Simulation summary

Crystal  Symmetry  Functional  Result
Rb3La2YS6  C2/m  r2SCAN+rVV10 shifted to the HSE06 gap  static refractive index n(0) 2.13; ε∞ 4.52; refractive index at 589 nm 2.22; birefringence Δn at long wavelengths 0.096; optical anisotropy Δn (589 nm) 0.119; Abbe number (νd) 15
Sr3PbF8  #139  r2SCAN shifted to the HSE06 gap  static refractive index n(0) 1.56; ε∞ 2.44; refractive index at 589 nm 1.57; birefringence Δn at long wavelengths 0.000; optical anisotropy Δn (589 nm) 0.000; Abbe number (νd) 59
Ca2PdF6  #64  r2SCAN shifted to the HSE06 gap  static refractive index n(0) 1.57; ε∞ 2.46; refractive index at 589 nm 1.58; birefringence Δn at long wavelengths 0.053; optical anisotropy Δn (589 nm) 0.058; Abbe number (νd) 59
AgBi3O2(PO4)2  #1  r2SCAN shifted to the HSE06 gap + SOC  static refractive index n(0) 2.06; ε∞ 4.25; refractive index at 589 nm 2.13; birefringence Δn at long wavelengths 0.065; optical anisotropy Δn (589 nm) 0.080; Abbe number (νd) 22
RbCuZnF6  #74  r2SCAN shifted to the HSE06 gap  static refractive index n(0) 1.68; ε∞ 2.83; refractive index at 589 nm 1.79; birefringence Δn at long wavelengths 0.024; optical anisotropy Δn (589 nm) 0.024; direct optical absorption onset E_onset at 1 μm⁻¹ 2.76 eV
C7H16B9N  #9  r2SCAN+rVV10 shifted to the HSE06 gap  static refractive index n(0) 1.85; ε∞ 3.41; refractive index at 589 nm 1.90; birefringence Δn at long wavelengths 0.230; optical anisotropy Δn (589 nm) 0.289; Abbe number (νd) 19
AsSe2  #12  r2SCAN+rVV10 shifted to the HSE06 gap  static refractive index n(0) 4.06; ε∞ 16.5; refractive index at 589 nm 5.03; birefringence Δn at long wavelengths 1.309; optical anisotropy Δn (589 nm) 2.195; direct optical absorption onset E_onset at 1 μm⁻¹ 1.16 eV
Cs6Br2Cl3F  #12  r2SCAN+rVV10 shifted to the HSE06 gap  static refractive index n(0) 1.60; ε∞ 2.54; refractive index at 589 nm 1.61; birefringence Δn at long wavelengths 0.005; optical anisotropy Δn (589 nm) 0.005; Abbe number (νd) 45
Bi2Sn3S8  #12  r2SCAN shifted to the HSE06 gap + SOC  static refractive index n(0) 3.40; ε∞ 11.6; refractive index at 589 nm 3.09; birefringence Δn at long wavelengths 0.817; optical anisotropy Δn (589 nm) 0.821; direct optical absorption onset E_onset at 1 μm⁻¹ 0.95 eV
Sr2AgBr5  C2/c  r2SCAN+rVV10 shifted to the HSE06 gap  static refractive index n(0) 1.91; ε∞ 3.67; refractive index at 589 nm 1.96; birefringence Δn at long wavelengths 0.017; optical anisotropy Δn (589 nm) 0.019; Abbe number (νd) 30
K4Ho3BiTe8  #166  r2SCAN+rVV10 shifted to the HSE06 gap  static refractive index n(0) 2.66; ε∞ 7.06; refractive index at 589 nm 3.03; birefringence Δn at long wavelengths 0.234; optical anisotropy Δn (589 nm) 0.441; direct optical absorption onset E_onset at 1 μm⁻¹ 2.42 eV
CaMg6MnO8  #123  r2SCAN+U shifted to the HSE06 gap  static refractive index n(0) 1.78; ε∞ 3.17; refractive index at 589 nm 1.80; birefringence Δn at long wavelengths 0.024; optical anisotropy Δn (589 nm) 0.026; Abbe number (νd) 47
NiGa(BO3)2  P-1  r2SCAN+U shifted to the HSE06 gap  static refractive index n(0) 2.22; ε∞ 4.94; refractive index at 589 nm 2.62; birefringence Δn at long wavelengths 0.583; optical anisotropy Δn (589 nm) 0.971; direct optical absorption onset E_onset at 1 μm⁻¹ 2.20 eV
Co4InO8  Cm  r2SCAN+U shifted to the HSE06 gap  static refractive index n(0) 2.45; ε∞ 6.02; refractive index at 589 nm 2.77; direct optical absorption onset E_onset at 1 μm⁻¹ 2.23 eV; calculated absorption onset energy minus bandgap 0.24 eV; direct optical absorption onset E_onset at 10 μm⁻¹ 2.49 eV
Rb2KZnCl5  #140  r2SCAN+rVV10 shifted to the HSE06 gap  static refractive index n(0) 1.63; ε∞ 2.66; refractive index at 589 nm 1.65; birefringence Δn at long wavelengths 0.003; optical anisotropy Δn (589 nm) 0.003; Abbe number (νd) 49
Y7C2NI12  #2  r2SCAN+rVV10 shifted to the HSE06 gap  static refractive index n(0) 2.27; ε∞ 5.16; refractive index at 589 nm 2.45; birefringence Δn at long wavelengths 0.076; optical anisotropy Δn (589 nm) 0.138; direct optical absorption onset E_onset at 1 μm⁻¹ 2.85 eV
K2Pu2HfSe6  C2/m  r2SCAN+rVV10 shifted to the HSE06 gap  static refractive index n(0) 2.35; ε∞ 5.50; refractive index at 589 nm 2.57; birefringence Δn at long wavelengths 0.321; optical anisotropy Δn (589 nm) 0.529; direct optical absorption onset E_onset at 1 μm⁻¹ 2.29 eV
CdGaSbO5  #15  r2SCAN shifted to the HSE06 gap  static refractive index n(0) 1.90; ε∞ 3.60; refractive index at 589 nm 1.94; birefringence Δn at long wavelengths 0.043; optical anisotropy Δn (589 nm) 0.042; Abbe number (νd) 32
Na3Si3N5  #2  r2SCAN shifted to the HSE06 gap  static refractive index n(0) 1.87; ε∞ 3.48; refractive index at 589 nm 1.90; birefringence Δn at long wavelengths 0.058; optical anisotropy Δn (589 nm) 0.061; Abbe number (νd) 39
C13H16O3  #4  r2SCAN+rVV10 shifted to the HSE06 gap  static refractive index n(0) 1.64; ε∞ 2.68; refractive index at 589 nm 1.66; birefringence Δn at long wavelengths 0.036; optical anisotropy Δn (589 nm) 0.040; Abbe number (νd) 50
RbNa2TlI4  P2/m  r2SCAN+rVV10 shifted to the HSE06 gap  static refractive index n(0) 1.96; ε∞ 3.82; refractive index at 589 nm 2.03; birefringence Δn at long wavelengths 0.048; optical anisotropy Δn (589 nm) 0.059; Abbe number (νd) 17
CsGaSb2  #15  r2SCAN+rVV10 shifted to the HSE06 gap  static refractive index n(0) 3.31; ε∞ 10.9; refractive index at 589 nm 3.63; birefringence Δn at long wavelengths 0.462; optical anisotropy Δn (589 nm) 1.164; direct optical absorption onset E_onset at 1 μm⁻¹ 0.97 eV
Ti4OTe9I4  #15  r2SCAN+rVV10 shifted to the HSE06 gap  static refractive index n(0) 3.16; ε∞ 9.99; refractive index at 589 nm 3.46; birefringence Δn at long wavelengths 0.334; optical anisotropy Δn (589 nm) 0.404; direct optical absorption onset E_onset at 1 μm⁻¹ 1.36 eV
Fr2AgAlI6  #225  r2SCAN shifted to the HSE06 gap + SOC  static refractive index n(0) 2.29; ε∞ 5.24; refractive index at 589 nm 2.29; direct optical absorption onset E_onset at 1 μm⁻¹ 0.91 eV; calculated absorption onset energy minus bandgap 0.36 eV; direct optical absorption onset E_onset at 10 μm⁻¹ 3.79 eV
Ca4TeSe3  P2/c  r2SCAN+rVV10 shifted to the HSE06 gap  static refractive index n(0) 2.30; ε∞ 5.31; refractive index at 589 nm 2.43; birefringence Δn at long wavelengths 0.001; optical anisotropy Δn (589 nm) 0.002; direct optical absorption onset E_onset at 1 μm⁻¹ 3.49 eV
RbHgRu2O8  #12  r2SCAN shifted to the HSE06 gap  static refractive index n(0) 3.62; ε∞ 13.1; refractive index at 589 nm 1.62; birefringence Δn at long wavelengths 1.246; optical anisotropy Δn (589 nm) 0.532; direct optical absorption onset E_onset at 1 μm⁻¹ 0.55 eV
BaHgNpBr6  #149  r2SCAN+rVV10 shifted to the HSE06 gap  static refractive index n(0) 2.03; ε∞ 4.12; refractive index at 589 nm 1.85; birefringence Δn at long wavelengths 0.023; optical anisotropy Δn (589 nm) 0.031; direct optical absorption onset E_onset at 1 μm⁻¹ 1.29 eV
Fr2NiCl4  #139  r2SCAN+U+rVV10 shifted to the HSE06 gap  static refractive index n(0) 1.78; ε∞ 3.17; refractive index at 589 nm 1.81; birefringence Δn at long wavelengths 0.013; optical anisotropy Δn (589 nm) 0.022; Abbe number (νd) 31
C8H9N3O2  #2  r2SCAN+rVV10 shifted to the HSE06 gap  static refractive index n(0) 1.78; ε∞ 3.18; refractive index at 589 nm 1.83; birefringence Δn at long wavelengths 0.465; optical anisotropy Δn (589 nm) 0.529; Abbe number (νd) 21
BiCuF6  #225  r2SCAN shifted to the HSE06 gap  static refractive index n(0) 2.26; ε∞ 5.09; refractive index at 589 nm 3.01; direct optical absorption onset E_onset at 1 μm⁻¹ 1.72 eV; calculated absorption onset energy minus bandgap 0.01 eV; direct optical absorption onset E_onset at 10 μm⁻¹ 1.83 eV
Ca2GaIrO6  #14  r2SCAN shifted to the HSE06 gap  static refractive index n(0) 2.76; ε∞ 7.61; refractive index at 589 nm 1.57; birefringence Δn at long wavelengths 0.166; optical anisotropy Δn (589 nm) 1.225; direct optical absorption onset E_onset at 1 μm⁻¹ 1.53 eV
Li2TlNpO6  #146  r2SCAN shifted to the HSE06 gap  static refractive index n(0) 2.28; ε∞ 5.21; refractive index at 589 nm 2.42; birefringence Δn at long wavelengths 0.003; optical anisotropy Δn (589 nm) 0.004; direct optical absorption onset E_onset at 1 μm⁻¹ 2.74 eV